Task: estimate the r²SCAN result for LaAsTe (Pnma).
Answer: volume of the conventional unit cell (Z = 4) 347.0 Å³ and volume per atom 28.92 Å³

Task: estimate the r²SCAN result for YNbGa (P4/nmm).
Answer: volume of the conventional unit cell (6 atoms) 131.2 Å³ and volume per atom 21.87 Å³

Task: estimate the r²SCAN result for ZnAlPS (R3m).
Answer: volume of the conventional unit cell (hexagonal axes) 966.7 Å³, number of atoms in the cell 48 and volume per atom 20.14 Å³

Q: What does r2SCAN+U give for Fe$_{10}$O$_{13}$(OH)$_{4}$·4H$_{2}$O (C2)?
A: The volume of the conventional unit cell is 719.8 Å³, the number of formula units Z is 2 and the volume per atom is 8.370 Å³.

Task: estimate the r²SCAN result for NaSnP (R3m).
Answer: volume of the conventional unit cell (hexagonal axes) 234.5 Å³ and number of atoms in the cell 9

Q: What does r²SCAN give for fluorite-type CoSi$_{2}$?
A: The volume of the conventional unit cell (Z = 4) is 150.1 Å³ and the volume per atom is 12.51 Å³.

Task: estimate the PET-MAD-S 1.6 (machine-learned potential) result for Fr2PdH6 (Fm-3m).
Answer: volume of the conventional unit cell 849.1 Å³ and number of formula units Z 4

Q: What does rev-vdW-DF2 give for NbO$_{2}$(NO$_{3}$) (C2/c)?
A: The volume of the conventional unit cell is 357.8 Å³ and the number of atoms in the cell is 28.

Q: What does r²SCAN give for YPbSnGe (Cmcm)?
A: The volume of the conventional unit cell (Z = 4) is 410.2 Å³.

Q: What does EAM (force field) give for Mo$_{2}$W$_{3}$Al (Cm)?
A: The volume of the conventional unit cell (Z = 2) is 193.6 Å³ and the volume per atom is 16.13 Å³.

Task: estimate the r2SCAN+U result for Rb7Fe2O8 (P21/c).
Answer: volume of the conventional unit cell (Z = 4) 1383 Å³ and volume per atom 20.34 Å³

Q: What does r²SCAN give for MgSn(SO$_{4}$)$_{2}$ (C2/m)?
A: The volume of the conventional unit cell (24 atoms) is 313.2 Å³.

Task: estimate the r²SCAN result for Tc$_{4}$Al$_{3}$ (I4/mmm).
Answer: volume of the conventional unit cell (Z = 2) 195.0 Å³ and volume per atom 13.93 Å³

Q: What does r²SCAN give for CeRh$_{3}$B$_{2}$ (P6/mmm)?
A: The volume of the conventional unit cell is 79.92 Å³ and the number of formula units Z is 1.

Task: estimate the GGA-PBEsol result for Ti2V2Si3Ge (Pmm2).
Answer: volume of the conventional unit cell 109.7 Å³, number of atoms in the cell 8 and volume per atom 13.72 Å³

Task: estimate the r²SCAN result for HfZrCO (R3m).
Answer: volume of the conventional unit cell (hexagonal axes) 149.3 Å³, number of atoms in the cell 12 and volume per atom 12.44 Å³